DFT results

Crystal & Space group & System & Method & Remark & Result \\
\hline
BaSr$_2$MnCl$_8$ & P2/m & - & r2SCAN+U+rVV10 & - & hole mass along an axis tilted 7° from [101] 1.5 m_e; hole mass along an axis tilted 8° from [10$\bar{1}$] 16 m_e; hole effective mass along b 40 m_e \\
Cu2HgSnS4 & I-42m & - & HSE06 + spin-orbit coupling & - & smallest principal electron effective mass 0.11 m_e; largest principal electron effective mass 0.13 m_e; m$_e$* (DOS) 0.12 m_e; effective DOS N$_c$ (T = 300 K) 9.9e+17 per cm³; hole eff. mass 0.72 m_e; smallest principal hole effective mass 0.60 m_e \\
Bi2FeSnO6 & P21/c, No. 14 & - & r2SCAN+U & - & m$_e$* (DOS) 2.0 m_e; effective DOS N$_c$ (T = 300 K) 6.9e+19 per cm³; E(next same-spin CB) − E(lowest CB) 0.20 eV; hole eff. mass 19 m_e; hole density-of-states effective mass 15 m_e; effective density of states in the valence band at room temperature 1.5e+21 per cm³ \\
RbNS$_3$ & R3m & - & PBEsol & - & atomic volume 24.4 Å³ per atom \\
LaNiRhSnP & P4/nmm & - & r2SCAN & - & average Bader charge of La 1.58 e; average Bader charge of Ni -0.03 e; average Bader charge of Rh -0.98 e; average Bader charge of Sn 0.26 e; average Bader charge of P -0.82 e \\
YZr$_2$Rh$_4$Zn & R$\bar{3}$m & fixed ScZr$_2$Rh$_4$Zn cell & LDA & - & density of states N(E) averaged over approximately E$_F$ ± 0.2 eV 0.701 states/eV per atom \\
B3N2P & I-4m2 & at 12 GPa & r2SCAN & - & lowest optical-branch frequency at the BZ center (negative for an imaginary mode) 370.2 cm⁻¹ \\
Pm-3m HoMg(110) on P63/mmc BaAgSb(0001) & - & - & r2SCAN+rVV10 & this method failed a lab check: work of separation & ideal work of separation 0.49 J/m^2 \\